{"compound": "Ti2B2H3", "space_group": "R-3m", "method": "r2SCAN", "energy of formation [eV/atom]": -0.57}
{"compound": "CoSc(BO3)2", "space_group": "R-3", "method": "r2SCAN", "energy of formation [eV/atom]": -2.57}
{"compound": "Li7Ge2O6F3", "space_group": "Cmc2_1", "method": "r2SCANh", "energy of formation [eV/atom]": -2.48}
{"compound": "SiC", "space_group": "P-3m1", "system": "no spin", "method": "PBE", "energy of formation [eV/atom]": -0.03, "experiment": "SiC (phase not stated): formation enthalpy -66.2 kJ/mol (298 K)"}
{"compound": "Sm4YbNi2B6", "space_group": "R-3m", "method": "r2SCAN", "energy of formation [eV/atom]": -0.47}
{"compound": "Bi2MgI2", "space_group": "P-3m1", "method": "r2SCAN+rVV10", "energy of formation [eV/atom]": -0.68}
{"compound": "ZrInN2", "space_group": "P4/mmm", "system": "1/1 superlattice", "method": "r2SCAN", "energy of formation [eV/atom]": -0.76}
{"compound": "TiSi", "space_group": "Fm-3m", "method": "r2SCAN", "energy of formation [eV/atom]": -0.46, "experiment": "TiSi (Pnma): formation enthalpy -164.6 kJ/mol (298 K)"}
{"compound": "Pd2CuIn", "space_group": "P-6m2", "method": "r2SCAN+D3(BJ)", "energy of formation [eV/atom]": -0.16}
{"compound": "Th4C3N", "space_group": "Pm-3m", "method": "r2SCAN", "energy of formation [eV/atom]": -0.76}
{"compound": "K2SbO(PO4)", "space_group": "P4/nmm", "method": "r2SCAN", "energy of formation [eV/atom]": -2.09}
{"compound": "Cd3SiS", "space_group": "P3m1", "method": "revPBE", "energy of formation [eV/atom]": 0.09}